First-principles data

[r2SCAN+U] sarcopside ferrous orthophosphate: centroid of the Fe-projected phonon DOS = 197 1/cm, centroid of the P-projected phonon DOS = 635 1/cm, centroid of the O-projected phonon DOS = 508 1/cm